Simulation summary

## La2Ni2GeAs (space group P-6m2)
DFT-r2SCAN results
remark: metallic, and in good metals electrons carry most of the heat
electronic thermal conductivity by Wiedemann Franz at 300 K: 16 W/(m K)
bulk over shear modulus: 2.49
longitudinal sound speed: 4.58 km/s
transverse sound speed: 2.34 km/s
mean sound speed: 2.62 km/s
Debye temperature: 283 K
minimum lattice thermal conductivity: 0.68 W/(m K)

## HfTe3 (001) [P2_1/m]/SrGd2O4 (001) [Pnma]
r2SCAN+rVV10 results
shortest distance across: 2.09 Å
interface dipole: 1.40 eV

## CaYON (space group P4/mmm)
DFT-r2SCAN results
mean Bader basin volume (Ca): 11.5 Å³
mean Bader basin volume (Y): 13.2 Å³
mean Bader basin volume (O): 15.2 Å³
mean Bader basin volume (N): 17.2 Å³

## CaPtF6 (space group C2/m)
DFT-r2SCAN results
hole mass (at 9° from a): 7.4 m_e
hole mass (along b): 8.0 m_e
hole mass (at 9° from the normal to the ab plane): 12 m_e

## thortveitite-type In2Si2O7
r2SCAN+rVV10 results
density: 5.05 g/cm³
energy above competing phases: -27 meV/atom
cohesive energy: 5.73 eV/atom
experimental value: density 5.112 g/cm³

## Mg5VO6 (space group C2/m)
r2SCAN+U shifted to the HSE06 gap results
onset of direct absorption at 1 per μm: 4.83 eV
computed onset above band gap: 1.58 eV
onset of direct absorption at 10 per μm: 6.78 eV
direct absorption at 589 nm: 0.00 per μm
efficiency of an ideal solar cell 0.5 μm thick by direct absorption: 0.1 %

## rhombohedral La2NiMnO6, T = 300 K
r2SCAN+U results
lattice thermal conductivity: 2.6 W/(m K)
isotopically pure lattice thermal conductivity: 2.6 W/(m K)
lattice thermal conductivity in 100 nm grains: 2.3 W/(m K)
lattice thermal diffusivity: 0.90 mm²/s
isochoric heat capacity: 2.84 MJ/(m³ K)
heat capacity weighted anharmonic linewidth percent of frequency: 3.1

## Ca4Pd3Ge (space group Pmm2)
DFT-r2SCAN results
interband ε2 (3 eV): 7.5
interband ε2 (5 eV): 4.4

## YIn4N5 (space group I-4m2)
PET-MAD-S 1.6 (machine-learned potential) results
bulk modulus: 130 GPa

## W2Zr2Se3Te5 (space group P3m1)
optB88-vdW results
density of states within about 0.4 eV of the Fermi level: 0.417 states/eV per atom

## HfSbTe4 (space group C2/m)
r2SCAN+rVV10 results
layer spacing in the crystal: 6.55 Å
shortest contact between layers: 3.72 Å

## orthorhombic perovskite CaVO3, double counting: following, kelvin: 600
r2SCAN+DMFT at 600 K, paramagnetic results
paramagnet's gap by DMFT: 0.0 eV

## Fd-3m MgAl2O4(110) on Fm-3m RbBr(110)
r2SCAN+rVV10 with HSE06 band edges results
valence offset (film less substrate): -0.972 eV
conduction offset (film less substrate): 0.938 eV

## Ca2Pd3Ga4Al (space group P-4m2)
DFT-r2SCAN results
width of hyperbolic range: 0.00 eV
mean interband ε2 from 800 to 2500 nm: 42

## NaHgReO4 (space group Cmcm)
r2SCAN+rVV10 results
volume: 19.2 Å³ per atom

## KLiCd3O4 (space group Cm)
r2SCAN shifted to the HSE06 gap results
refractive index at long wavelengths: 2.01
electronic permittivity: 4.04
refractive index at 589 nm: 2.30
birefringence at long wavelengths: 0.067
birefringence at 589 nm: 0.106
onset of direct absorption at 1 per μm: 2.07 eV

## Rb2GeF6 (space group P-3m1), at 300 K
DFT-r2SCAN results
lattice thermal conductivity within one 100 nm grain (a): 1.2 W/(m K)
lattice thermal conductivity within one 100 nm grain (b): 1.2 W/(m K)
lattice thermal conductivity within one 100 nm grain (c): 0.97 W/(m K)

## CsAl(SeO4)2 (space group C2/m)
DFT-r2SCAN results
electron density of states mass: 0.63 m_e
effective density of conduction states at 300 K: 1.3e+19 per cm³
distance to the next conduction band: 0.89 eV
hole mass: 3.6 m_e
hole density of states mass: 6.9 m_e
effective density of valence states at 300 K: 4.5e+20 per cm³

## Pb5O4 (space group Pbcm)
r2SCAN+rVV10 results
formation energy: -1.11 eV per atom

## InCr2VO6 (space group R3)
r2SCAN+U results
Neel temperature: 47 K
mean field temperature: 90 K
Curie Weiss temperature: 36 K

## MgHfBi (space group P4/nmm)
DFT-r2SCAN results
density of states within about 0.2 eV of the Fermi level: 0.308 states/eV per atom

## YAu2Al (space group R-3m)
DFT-r2SCAN results
states at the Fermi level per eV per atom of its element (Y 4d): 0.71
states at the Fermi level per eV per atom of its element (Au 5d): 0.070
states at the Fermi level per eV per atom of its element (Al 3p): 0.45

## W2N (space group P63/mmc)
DFT-r2SCAN results
bulk modulus: 375 GPa

## KScO2 (space group P6_3/mmc)
DFT-r2SCAN results
volume: 13.6 Å³ per atom